First-principles data

Er2HfS5 (space group C2/m, monoclinic); r2SCAN+rVV10; enthalpy of formation -2.14 eV/atom
BaAgTeF (space group P4/nmm, tetragonal), vanadium on the silver site; r2SCAN+rVV10 with HSE06 band edges; no. of unpaired electrons for defect charge +2 2; no. of unpaired electrons for defect charge +1 3; no. of unpaired electrons for defect charge 0 4; no. of unpaired electrons for defect charge -1 5
hexagonal CdSe(11-20)/trigonal SiO2(10-11) interface, fit 2; r2SCAN+rVV10; minimum atom–atom distance between film and substrate 1.88 Å
C7H9N (space group Fdd2, orthorhombic), external pressure of 2 GPa; r2SCAN+rVV10; calculated electronic band gap 4.09 eV
CaAuGaO4 (space group C2/c); DFT (r2SCAN); enthalpy of formation -1.81 eV/atom
Gd2Cl3 (space group C2/m, monoclinic); hybrid DFT (HSE06); calculated electronic band gap 1.14 eV [expt.: band gap = 0.85 eV (from slope of log resistivity vs 1/T, resistivity versus temperature)]
SnCl4·2H2O (space group Pbcn); r2SCAN+rVV10; conduction-band effective mass 0.69 m_e
La6IrSe5 (space group C2/m, monoclinic); r2SCAN+rVV10; mean La Bader volume 23.0 Å3; mean Ir Bader volume 35.7 Å3; mean Se Bader volume 33.1 Å3
LaAgGa2 (space group Pnma, orthorhombic); DFT (r2SCAN); principal component of the electric field gradient at the lanthanum site -4.54 ×10²¹ V/m²; electric field gradient asymmetry η at the lanthanum nucleus 0.91; La quadrupolar coupling constant CQ (absolute value) 22.6 MHz; frequency of the uppermost La NQR line 4.41 MHz; principal component of the electric field gradient at the silver site 3.59 ×10²¹ V/m²; electric field gradient asymmetry η at the silver nucleus 0.69
C8H18Cl4Si2 (space group P-1, triclinic); r2SCAN+rVV10; phonon cutoff frequency 3103 1/cm; zone-center wavenumber νLO of the highest longitudinal mode 3103 1/cm; arithmetic mean of the phonon frequencies 1152 1/cm; Debye temperature θD from the average phonon frequency 2210 K; widest phononic band gap 1491 1/cm; zero-point energy correction 214.3 meV/atom
Y2Zn2In (space group Cmmm, orthorhombic); DFT (r2SCAN); Y 4d PDOS at EF (states/eV/Y atom) 1.23; Zn 3d PDOS at EF (states/eV/Zn atom) 0.018; In 5s PDOS at EF (states/eV/In atom) 0.023; In 5p PDOS at EF (states/eV/In atom) 0.40
Sc5BSe4 (101) (space group I4/m, tetragonal), Sc termination above Se and, on the other side, Se termination above Sc; DFT (r2SCAN); mean surface energy γ 1.07 J m⁻²; average isotropic surface stress (positive = tensile) 0.9 N/m
YZrCo4 (space group F-43m); r2SCAN+SOC; μ₀M_spin 0.47 T
Rb2MnO3 (space group Cmcm, orthorhombic); r2SCAN+U; mean phonon frequency ⟨ω⟩ for Rb atoms 92 1/cm; mean phonon frequency ⟨ω⟩ for Mn atoms 321 1/cm; mean phonon frequency ⟨ω⟩ for O atoms 376 1/cm
RbCo2MnBr8 (space group R-3, rhombohedral); r2SCAN+U+rVV10; enthalpy of formation -0.92 eV/atom
CaVF4 (space group I4_1md, tetragonal); r2SCAN+U; specific isochoric heat capacity cv at T = 298 K 0.768 J/g·K